Calculated properties

According to r2SCAN+rVV10, PtGeSe4 [C2/m] has a vibrational contribution to the free energy at 50 K of 30 meV per atom, a vibrational contribution to the free energy at 100 K of 26 meV per atom, a vibrational contribution to the free energy at 200 K of 7 meV per atom, a vibrational contribution to the free energy at 298 K of -23 meV per atom, a vibrational contribution to the free energy at 600 K of -157 meV per atom and a vibrational contribution to the free energy at 1000 K of -395 meV per atom. According to r2SCAN, MgPd5Zn6 [Immm] has a CIE L* of 82, an a* (CIELAB colour) of 6, a colour coordinate b* of 18 and a C* (CIELAB color) of 19. At the mBEEF level, alpha-GeTe [R3m] (+0.5% biaxial strain in the (0001) plane) shows an E(ε) − E(0) of 0.788 meV per atom and an average in-plane stress (σ_xx + σ_yy)/2 (tensile > 0) of 0.484 GPa. According to r2SCAN, Pd2CoIn [P4/mmm] has a bulk modulus K of 149 GPa. According to GFN1-xTB (tight binding), Pd8Te [I4/mmm] (+2% strain applied along the [001] axis) has a lowest zone-center optical phonon frequency (negative if imaginary) of 82.95 cm⁻¹. According to r2SCAN, ZrNbW6 [P4/mmm] has an E_form of 0.02 eV per atom. According to r2SCAN, V2Al5Ge5 [Cmcm] has an absorption cross section per unit volume of a small sphere in water from 400 to 700 nm of 8.3 μm²/μm³ and an absorption cross section per unit volume of a small sphere in water from 700 to 1350 nm of 3.6 μm²/μm³. According to r2SCAN+U+rVV10, BiFeO4 [I41md] has a shear modulus G of 75 GPa and a Young's modulus E of 197 GPa. According to LDA, Pb3SnS4 [Cmmm] (at 4.5 GPa) has a volume per atom of 22.7 A^3/atom. At the r2SCAN level, La2Mg15Ag2 [R-3m] shows a ρ × λ (worst axis) of 30.5 ×10⁻¹⁶ Ω m². According to r2SCAN+U, cubic double perovskite Sr2NiIrO6 has an average Bader volume per Sr atom of 15.8 Å^3, an average Bader volume per Ni atom of 8.0 Å^3, an average Bader volume per Ir atom of 10.1 Å^3 and an average Bader volume per O atom of 12.0 Å^3. At the vdW-DF3-opt2 level, Pb [Fm-3m] shows a bulk modulus K of 44 GPa. As measured, it has a bulk modulus of 46 GPa (fcc, 298 K). According to r2SCAN, Zr3In2C2Bi2 [R-3m] has a shear modulus G of 17 GPa and a Young's modulus E of 47 GPa. According to r2SCAN+rVV10 and r2SCAN, InAlS2 [C2/c] has a strongest infrared line wavenumber of 399 cm⁻¹, an integrated IR intensity (strongest peak) of 646 km/mol, a sum of infrared (IR) band intensities of 2014 km/mol and a highest LO frequency of the IR-active modes of 481 cm⁻¹. According to r2SCAN, tricalcium dinitride [R-3c] has an effective LO phonon energy ħω_LO of 61 meV. At the Meep, on r2SCAN level, Pd [Fm-3m] shows a polarization extinction ratio (PER) of the wire grid at 365 nm of 22.1 dB and an optical transmission through the wire-grid polarizer (WGP) at 365 nm of 68 %.